Calculated properties

Ta2VN3 (space group P63/mmc, hexagonal) by PET-MAD-S 1.6 (machine-learned potential) => unit cell volume 121.0 Å³, number of atoms in the cell 12
Sr2BeAs2 (space group Cmc21, orthorhombic) by r2SCAN meta-GGA => unit cell volume (20 atoms) 533.6 Å³
RbAu5 (space group P6/mmm, hexagonal) by r2SCAN meta-GGA => unit cell volume 131.8 Å³, number of formula units Z 1
DyCuGe2 (space group Cmcm) by r2SCAN meta-GGA => unit cell volume 291.2 Å³, number of atoms in the cell 16
BaFe2Se3 (space group Pnma) by DFT (PBE) => unit cell volume 603.8 Å³, number of atoms in the cell 24
Sc7N (space group R-3m, rhombohedral) by r2SCAN meta-GGA => unit cell volume (hexagonal axes) 1029 Å³, number of formula units Z 6, volume per atom 21.44 Å³
VCrB2 (space group Amm2, orthorhombic) by GAM => unit cell volume 66.47 Å³, number of formula units Z 2
BaRe2C2 (space group I4/mmm, tetragonal) by r2SCAN meta-GGA => unit cell volume 178.9 Å³, number of atoms in the cell 10, volume per atom 17.89 Å³
Ta4MoC5 (space group P63/mmc, hexagonal) by r2SCAN meta-GGA => unit cell volume (20 atoms) 218.8 Å³
LaSc2NO2 (space group P-3m1, trigonal) by MACE-MPA-0 (machine-learned potential) => unit cell volume (6 atoms) 78.70 Å³
CaLaPd2Si4 (space group Amm2, orthorhombic) by N12 => unit cell volume 291.7 Å³, number of atoms in the cell 16
NbNi2 (space group Immm) by r2SCAN meta-GGA => unit cell volume (6 atoms) 77.09 Å³
SrCaNH (space group Imma, orthorhombic) by MS2 => unit cell volume 569.3 Å³, number of formula units Z 8
In3AlP3Sb (space group Cm, monoclinic) by HISS => unit cell volume 413.5 Å³, number of formula units Z 2, volume per atom 25.85 Å³
chalcocyanite (copper sulfate) by optB88-vdW => unit cell volume (24 atoms) 277.2 Å³
MgZrNi4 (space group F-43m, cubic) by DFT (PBEsol) => unit cell volume 310.9 Å³, number of formula units Z 4